Crystal; Symmetry; expt.; Functional; Remark; Result
TcFe12 intermetallic; R-3; -; DFT (r2SCAN); -; "maximum on-site magnetic moment 2.81 μ_B; saturation magnetization 2.34 T; abs(P(EF)) 29 %; energy by which FM order is favored over the best competing order 132 meV per magnetic atom"
FeCoGe2; P21; -; DFT (r2SCAN); -; "maximum on-site magnetic moment 1.95 μ_B; saturation magnetization 0.00 T; abs(P(EF)) 0.00 %; energy by which FM order is favored over the best competing order -27 meV per magnetic atom"
GaV3O8; Cm; -; hybrid DFT (HSE06); -; "maximum on-site magnetic moment 0.70 μ_B; saturation magnetization 0.00 T; energy by which FM order is favored over the best competing order -19 meV per magnetic atom"
potassium uranium selenide KUSe3; Pnma; -; r2SCAN+rVV10; -; "maximum on-site magnetic moment 1.31 μ_B; saturation magnetization 0.00 T; energy by which FM order is favored over the best competing order -11 meV per magnetic atom"
magnesium iron indium nitride Mg3FeInN4; P1; -; DFT (r2SCAN); -; "maximum on-site magnetic moment 3.30 μ_B; saturation magnetization 0.00 T; energy by which FM order is favored over the best competing order -577 meV per magnetic atom"
perovskite SrMoO3; Pm-3m; -; DFT (r2SCAN); -; "maximum on-site magnetic moment 0.78 μ_B; saturation magnetization 0.00 T; abs(P(EF)) 0.00 %; energy by which FM order is favored over the best competing order -95.6 meV per magnetic atom"
Cs6AuCd; Amm2; -; r2SCAN+rVV10; the magnetic order is undecided; "maximum on-site magnetic moment 0.03 μ_B; saturation magnetization 0.01 T; abs(P(EF)) 13 %"
Mo2SiO6; P21; -; DFT (r2SCAN); the magnetic order is undecided; "maximum on-site magnetic moment 0.10 μ_B; saturation magnetization 0.00 T; abs(P(EF)) 1 %; energy by which FM order is favored over the best competing order 0.0 meV per magnetic atom"
FeGe; Pnma; "FeGe (B20, P213): saturation moment per atom = 0.5 μB (bulk, field-saturated helimagnet); FeGe (hexagonal, P6/mmm): ordered moment = 1.67 μB (for Fe, 4.2 K)"; DFT (r2SCAN); -; "maximum on-site magnetic moment 2.28 μ_B; saturation magnetization 0.85 T; abs(P(EF)) 14 %; energy by which FM order is favored over the best competing order 27 meV per magnetic atom"